- TiRuIrAl (P4mm): PET-OMat-S+D3(BJ) (machine-learned potential) unit-cell volume 55.05 Å³, number of formula units Z 1, volume per atom 13.76 Å³
- Ga6P3As2Sb (P-4m2): GFN1-xTB (tight binding) unit cell volume (12 atoms) 287.1 Å³
- RbIBr2 (P63/mmc): HISS unit-cell volume (Z = 2) 435.4 Å³
- Hf4O (Pm-3m): MACE-MPA-0 (machine-learned potential) cell volume 89.82 Å³, number of atoms in the cell 5, volume per atom 17.96 Å³
- Li4SiGeO6 (Cm): rigid-ion Morse (force field) volume of the conventional unit cell 252.8 Å³, number of formula units Z 2, volume per atom 10.53 Å³
- La3LuO6 (Cm): SevenNet-l3i5 (machine-learned potential) cell volume V 320.0 Å³, number of atoms in the cell 20, volume per atom 16.00 Å³
- Sr2CuSi (Amm2): rev-vdW-DF2 cell volume (Z = 2) 224.0 Å³, volume per atom 28.00 Å³
- L12 PtFe3 (Pm-3m): rVV10 unit cell volume 53.16 Å³, number of atoms in the cell 4
- CuInTi4Se8 (R3m): DFT (r2SCAN) conventional cell volume (hexagonal axes, Z = 3) 934.5 Å³, volume per atom 22.25 Å³
- Nb7As2S14 (P21): DFT (r2SCAN) conventional cell volume (Z = 2) 893.3 Å³
- ordered Ge0.8Sn0.2 (R3m): optB88-vdW cell volume V (hexagonal axes) 810.1 Å³, number of atoms in the cell 30, volume per atom 27.00 Å³
- Pt3Se8 (R-3): DFT-LDA unit cell volume (hexagonal axes, Z = 3) 629.4 Å³, volume per atom 19.07 Å³
- SnGe6Pb (P3m1): DFT-LDA unit cell volume 204.1 Å³, number of atoms in the cell 8, volume per atom 25.52 Å³
- MgHfZn2 (Cmcm): DFT (r2SCAN) unit cell volume (160 atoms) 2867 Å³, volume per atom 17.92 Å³
- AgMg8Hg7Te16 (P-4): DFT (r2SCAN) unit cell volume (32 atoms) 1100 Å³, volume per atom 34.36 Å³
- In3Al2P2Bi3 (R3m): HISS conventional cell volume (hexagonal axes, Z = 3) 896.8 Å³